compound, symmetry, functional, result
HfZrMoSi2, Cmmm, HSE06, cell volume V 335.0 Å³; number of formula units Z 4
Cd3MgCu2O6, P31m, WC, cell volume V 165.1 Å³; number of formula units Z 1
Ti4Se7S, Cm, r²SCAN+rVV10, cell volume V 530.6 Å³; number of formula units Z 2
Li2Ba7Pb2P12O40, P-1, HSE06, cell volume V 931.8 Å³; number of formula units Z 1
palmierite-type Ba3Nb2O8, -, PET-OMat-S+D3(BJ) (machine-learned potential), "cell volume V (hexagonal axes, Z = 3) 693.7 Å³"
lead-tin yellow type I (Pb2SnO4), P42/mbc, HSE06, cell volume V (28 atoms) 495.0 Å³; volume per atom 17.68 Å³
BaGa2As2, P21/c, PET-OMat-S (machine-learned potential), cell volume V (Z = 4) 538.7 Å³
CdIn2GeSb4, I-42m, r²SCAN+rVV10, cell volume V 525.9 Å³; number of formula units Z 2; volume per atom 32.87 Å³